Sc₃ZrGa₁₂ in P4/mmm by r2SCAN => ε_2 at 0.5 eV excluding the intraband (Drude) term 68, ε_2 at 0.75 eV excluding the intraband (Drude) term 24, ε_2 at 1 eV excluding the intraband (Drude) term 21, ε_2 at 1.25 eV excluding the intraband (Drude) term 22, ε_2 at 1.5 eV excluding the intraband (Drude) term 33, ε_2 at 2 eV excluding the intraband (Drude) term 32
Pt3Cu4Zn in Immm by r2SCAN => ε_2 at 3 eV excluding the intraband (Drude) term 11, ε_2 at 5 eV excluding the intraband (Drude) term 5.3
YAu₂Ga in P6₃/mmc by r2SCAN => ε_2 at 3 eV excluding the intraband (Drude) term 11, ε_2 at 5 eV excluding the intraband (Drude) term 8.2
Mg₂Zn₁₆Ga in R3m by r2SCAN => ε_2 at 0.5 eV excluding the intraband (Drude) term 210, ε_2 at 0.75 eV excluding the intraband (Drude) term 112, ε_2 at 1 eV excluding the intraband (Drude) term 70, ε_2 at 1.25 eV excluding the intraband (Drude) term 49, ε_2 at 1.5 eV excluding the intraband (Drude) term 45, ε_2 at 2 eV excluding the intraband (Drude) term 35
Sc₆GaTe₃S₂ in C2/m by r2SCAN => ε_2 at 0.5 eV excluding the intraband (Drude) term 9.7, ε_2 at 0.75 eV excluding the intraband (Drude) term 5.9, ε_2 at 1 eV excluding the intraband (Drude) term 7.1, ε_2 at 1.25 eV excluding the intraband (Drude) term 13, ε_2 at 1.5 eV excluding the intraband (Drude) term 17, ε_2 at 2 eV excluding the intraband (Drude) term 10
Y₂Cu₅Ga₃ in Ibam by r2SCAN => ε_2 at 3 eV excluding the intraband (Drude) term 6.7, ε_2 at 5 eV excluding the intraband (Drude) term 7.7
SrLa2Ga6 in P6/mmm by r2SCAN => ε_2 at 3 eV excluding the intraband (Drude) term 15, ε_2 at 5 eV excluding the intraband (Drude) term 8.7
Ba₂RhZn₃Ge₄ in P4̄m2 by r2SCAN => ε_2 at 0.5 eV excluding the intraband (Drude) term 50, ε_2 at 0.75 eV excluding the intraband (Drude) term 51, ε_2 at 1 eV excluding the intraband (Drude) term 36, ε_2 at 1.25 eV excluding the intraband (Drude) term 18, ε_2 at 1.5 eV excluding the intraband (Drude) term 19, ε_2 at 2 eV excluding the intraband (Drude) term 15